| Formula | Space group | System | Theory | Remark | Defect formation energy E^f for a mid-gap Fermi level [eV] |
|---|---|---|---|---|---|
| Bi$_3$InMo$_2$O$_{12}$ | C2/c | point defect F$_\text{O}$, 8f position, fractional coordinates 0.05, 0.29, 0.53, synthesis conditions most favouring the defect | r2SCAN with HSE06 band edges | further charges may be stable | -0.46 |